With GGA-PBE, we obtain for Rh2ZrIn (Fm-3m) a magnetic moment of 0.00 μB per formula unit.
Calculations on Rh2Si (Pnma) with r2SCAN meta-GGA yield a magnetic moment of 0.00 μB per formula unit.
With MVS, we obtain for USbTe (I4/mmm) (remark: another spin order may be lower) a magnetic moment of 2.77 μB per formula unit.
With r2SCAN meta-GGA, we obtain for NaBeF3 (P213) a magnetic moment of 0.00 μB per formula unit.
Calculations on Ba₂Ca(BO₃)₂ (C2/m) with r2SCAN meta-GGA yield a magnetic moment of 0.00 μB per formula unit.
With LDA+SOC, we obtain for VNiC (P6̄2m) a magnetic moment of 0.00 μB per formula unit.
With HSE06 hybrid DFT, we obtain for cubic gallium antimonide a magnetic moment of 0.00 μB per formula unit.
Calculations on AgSbS2 (Fd-3m) with r²SCAN+rVV10 yield a magnetic moment of 0.00 μB per formula unit.